tetragonal Rb2HgO2 (001) covered by tetragonal Fe2B (101); r2SCAN+rVV10 with HSE06 band edges (remark: this method failed a lab check: a barrier's change between two metals on one substrate); electron Schottky barrier 1.50 eV; hole Schottky barrier 1.89 eV
cubic In2O3 (100) covered by cubic ZrN (100); r2SCAN+rVV10 with HSE06 band edges (remark: this method failed a lab check: a barrier's change between two metals on one substrate); electron Schottky barrier -0.54 eV; hole Schottky barrier 3.14 eV
Si (100)–TiSi2 interface, with In segregation; r2SCAN with HSE06 band edges (remark: this method failed its lab check); electron Schottky barrier 0.53 eV; hole Schottky barrier 0.59 eV
HfS2 monolayer on an Ir (100) electrode; r2SCAN+rVV10 with HSE06 band edges (remark: the sheet didn't stay whole; this method failed a lab check: a barrier's change between two contacts, against spectra); electron Schottky barrier 0.69 eV; hole Schottky barrier 1.363 eV
monoclinic Nb2O5 (100) covered by cubic ZrIr3 (111); r2SCAN+rVV10 with HSE06 band edges (remark: this method failed a lab check: a barrier's change between two metals on one substrate); electron Schottky barrier 0.760 eV; hole Schottky barrier 3.35 eV
Pt in place of Ni at the interface of NiSi(212) on Si(001), 1.69×10¹⁴ per cm²; r2SCAN meta-GGA (remark: an idealized interface; this method failed its lab check); n-type Schottky barrier height 0.58 eV; p-type SBH 0.20 eV
AlP (001)–La3Sn7 interface; r2SCAN with HSE06 band edges (remark: this method failed its lab check); electron Schottky barrier 0.65 eV; hole Schottky barrier 1.61 eV
4H-SiC (000-1)–YCo2 interface; r2SCAN with HSE06 band edges (remark: this method failed its lab check); electron Schottky barrier 1.53 eV; hole Schottky barrier 1.60 eV
ZnO (0001)–ErGa2 interface; r2SCAN with HSE06 band edges (remark: this method failed its lab check; 4f levels left out); electron Schottky barrier -0.52 eV; hole Schottky barrier 3.02 eV
cubic ScAuSn (110) covered by cubic LaRu2 (110); r2SCAN+rVV10 with HSE06 band edges (remark: this method failed a lab check: a barrier's change between two metals on one substrate); electron Schottky barrier 0.30 eV; hole Schottky barrier -0.14 eV
cubic GaN (110) covered by fcc Pt (110); r2SCAN+rVV10 with HSE06 band edges (remark: this method failed a lab check: a barrier's change between two metals on one substrate); electron Schottky barrier 1.24 eV; hole Schottky barrier 1.77 eV [measured: Pt on GaN: Schottky barrier for electrons = 1 eV (film, n-type, unintentionally doped, approximate value, capacitance-voltage), Schottky barrier for holes = 1.4 eV (chemically cleaned, air-exposed surface, SXPS)]
InAlP2 (110)–VSi2 interface; r2SCAN with HSE06 band edges (remark: this method failed a lab check: a barrier's change between two contacts on one III–V crystal; this method failed a lab check: a barrier's change between two nitrides or other such compounds on Si or Ge); electron Schottky barrier 1.00 eV; hole Schottky barrier 1.23 eV